DFT results

At the DFT-HSE06 level, monoclinic Hf3S4Se2 (space group No. 8) shows a calculated min. direct gap of 1.764 eV and a hole effective mass m_h* harmonically averaged over directions of 0.331 m_e.